{"compound": "ZnTi5", "space_group": "P4/mmm, #123", "method": "DFT (LDA)", "remark": "doubtful: it includes the strain energy of another functional's geometry", "energy of formation [eV/atom]": 0.0}